At the DFT (r2SCAN) level, Sc3AuIn2 (space group P4/mmm) shows a volume of the unit cell of 128.6 Å³, a number of atoms in the cell of 6 and a volume per atom of 21.44 Å³. At the DFT (r2SCAN) level, Hf3Zr2C5 (space group I4/mmm, tetragonal) shows a unit cell volume of 254.5 Å³, a number of atoms in the cell of 20 and a volume per atom of 12.72 Å³. According to HISS, Ca2La2Pd2CuAg (space group Cm, monoclinic) has a volume of the unit cell (Z = 2) of 419.1 Å³. According to DFT (r2SCAN), Y6InS4 (space group Cmcm) has a cell volume (Z = 4) of 1038 Å³. At the hybrid DFT (HSE06) level, CaYBiSe4 (space group P2/m) shows a unit cell volume of 201.8 Å³ and a number of formula units Z of 1. According to r²SCAN+D3(BJ), Ga2In2Te5Se (space group Cm, monoclinic) has a unit cell volume of 619.9 Å³ and a number of formula units Z of 2. At the DFT (PBEsol) level, lithium hexafluorostannate (space group P321, trigonal) shows a cell volume V (Z = 3) of 311.6 Å³ and a volume per atom of 11.54 Å³. According to LDA+SOC, Zr2WC2 (space group P4/mbm) has a unit-cell volume of 124.3 Å³, a number of atoms in the cell of 10 and a volume per atom of 12.43 Å³. At the GFN1-xTB (tight binding) level, zinc blende gallium arsenide shows a volume of the unit cell (8 atoms) of 192.7 Å³ and a volume per atom of 24.09 Å³. According to PET-OMat-S (machine-learned potential), Ag2CdSiSe2Te2 (space group Fmm2, orthorhombic) has a cell volume V of 941.3 Å³ and a number of atoms in the cell of 32. According to r²SCAN+rVV10, CuAgIn2Se4 (space group I-4, tetragonal) has a unit cell volume of 413.4 Å³ and a number of atoms in the cell of 16. At the hybrid DFT (HSE06) level, rock salt magnesium selenide (space group Fm-3m, cubic) shows a unit cell volume of 163.5 Å³, a number of atoms in the cell of 8 and a volume per atom of 20.44 Å³. According to DFT (r2SCAN), TiAu2Zn (space group P4/mmm, tetragonal) has a unit cell volume of 65.20 Å³ and a number of atoms in the cell of 4. According to MN15, thortveitite-type manganese pyrovanadate has a volume of the conventional unit cell (Z = 2) of 279.1 Å³ and a volume per atom of 12.68 Å³. At the SevenNet-0 (machine-learned potential) level, manganese telluride (space group Fm-3m, cubic) shows a unit cell volume of 191.2 Å³, a number of formula units Z of 4 and a volume per atom of 23.90 Å³. At the PET-OMat-S (machine-learned potential) level, MnFe11Pt4Pd2Ni2 (space group I4mm) shows a volume of the conventional unit cell of 521.7 Å³ and a number of atoms in the cell of 40. At the DFT (r2SCAN) level, RaCuO2 (space group Cmcm, orthorhombic) shows a conventional cell volume (16 atoms) of 282.6 Å³ and a volume per atom of 17.66 Å³. At the r²SCAN+rVV10 level, iridium diboride (space group I4/mmm, tetragonal) shows a volume of the conventional unit cell of 55.98 Å³ and a number of atoms in the cell of 6. According to DFT (r2SCAN), Pt2ZnGa2 (space group P4/mbm) has a unit cell volume of 156.2 Å³, a number of atoms in the cell of 10 and a volume per atom of 15.62 Å³. At the rev-vdW-DF2 level, NaCaB5O6(OH)6·5H2O (space group P-1, triclinic) shows a volume of the conventional unit cell (80 atoms) of 670.4 Å³ and a volume per atom of 8.380 Å³. According to DFT (LDA), rutile-type ZrO2 (space group P42/mnm) has a volume of the conventional unit cell of 74.49 Å³ and a number of atoms in the cell of 6. At the hybrid DFT (HSE06) level, Y2Ti3O9 (space group Pnma, orthorhombic) shows a unit cell volume (56 atoms) of 650.7 Å³. At the rSCAN level, Ti6PtAu (space group Pm-3, cubic) shows a unit cell volume of 129.0 Å³ and a number of atoms in the cell of 8. At the DFT (PBEsol) level, Sn2CdHgTe4 (space group P2/m) shows a volume of the conventional unit cell of 233.7 Å³ and a number of formula units Z of 1.